DFT-HSE06 gives RbBiF$_6$ (rubidium hexafluorobismuthate) in R$\bar{3}$, No. 148 a theoretical least direct gap of 5.43 eV. DFT-HSE06 predicts that Be$_2$SbO$_2$ in P2$_1$/c, No. 14 has a theoretical least direct gap of 0.58 eV. DFT-r2SCAN gives BeV$_4$O$_5$ in Cm, No. 8 a theoretical least direct gap of 0.25 eV. When CaCl2 (Pnnm) is measured, the band gap is 10.5 eV (single crystal, XPS and quantum yield). DFT-HSE06 predicts that CaCl2 in R-3m has a theoretical least direct gap of 6.89 eV. DFT-HSE06 gives SbIO6 in Pn-3 a theoretical least direct gap of 2.83 eV. DFT-HSE06 predicts that MgIn$_2$S$_4$ (magnesium thioindate) in I$\bar{4}$, No. 82 has a theoretical least direct gap of 3.03 eV. r2SCAN+U gives Sr4MnO5 in C2/m a theoretical least direct gap of 2.57 eV. DFT-HSE06 gives NbO$_2$I in Ama2, No. 40 a theoretical least direct gap of 1.94 eV. DFT-HSE06 predicts that VAsO$_4$ in I4$_1$md, No. 109 has a theoretical least direct gap of 1.67 eV and a density of 5.43 g/cm³. PBE0 predicts that RbSbF$_6$ (rubidium hexafluoroantimonate) in R$\bar{3}$, No. 148 has a theoretical least direct gap of 8.52 eV, a density of 3.76 g/cm³ and an energy above competing phases of -271 meV/atom. DFT-HSE06 gives LiBaCoH$_6$ in R3m, No. 160 a theoretical least direct gap of 4.36 eV. DFT-HSE06 gives KWF7 in Cmcm a theoretical least direct gap of 6.15 eV.